With GW (G0W0 from r2SCAN), we obtain for rhombohedral LaScIn2O6 [No. 148] a calculated band gap of 4.5 eV. Calculations on hexagonal CsTaS3 [No. 186] with hybrid DFT (HSE06) yield a calculated band gap of 1.1 eV.